With DFT (r2SCAN), we obtain for ScVRu [Cmcm] an energy above the convex hull of 89 meV atom⁻¹, a cohesive energy Ec of 5.37 eV/atom, a density of states at the Fermi energy of 0.64 per eV per atom, a bare linear specific-heat coefficient γb of 4.53 mJ/(mol K²) and a density of 6.90 g/cm³.